First-principles data

Mn5Co (P4/mmm)
functional: r2SCAN
energy above the convex hull: 12 meV/atom
cohesive energy Ec: 3.58 eV atom⁻¹
DOS at the Fermi level: 0.53 per eV per atom
band-structure Sommerfeld coefficient γ_band: 7.44 mJ/(mol K²)
D_calc: 6.76 g cm⁻³

BaBiMgF7 (P21/c, no. 14)
functional: r2SCAN
heat capacity at constant volume (50 K): 57 J/(mol K)
heat capacity at constant volume (100 K): 121 J/(mol K)
heat capacity at constant volume (200 K): 192 J/(mol K)
heat capacity at constant volume (298 K): 219 J/(mol K)
heat capacity at constant volume (600 K): 241 J/(mol K)
heat capacity at constant volume (1000 K): 246 J/(mol K)